When Sr$_4$RhTaO$_8$ (Cmmm, orthorhombic) (300 K) is calculated with r²SCAN, the frequency at 50% cumulative lattice thermal conductivity is 71 cm-1 and the frequency at 90% cumulative lattice thermal conductivity is 417 cm-1.
We ran r²SCAN on AgPdRhO4 (Imma) (at 600 K) and found that its frequency at 50% cumulative lattice thermal conductivity is 131 cm-1 and its frequency at 90% cumulative lattice thermal conductivity is 312 cm-1.
When Cu$_2$(PO$_4$)F (C2/c, monoclinic) (300 K) is calculated with r²SCAN, the frequency at 90% cumulative lattice thermal conductivity is 365 cm-1.
We ran r²SCAN on HoPtSb (F$\bar{4}$3m, cubic) (600 K) and found that its frequency at 50% cumulative lattice thermal conductivity is 52 cm-1 and its frequency at 90% cumulative lattice thermal conductivity is 130 cm-1.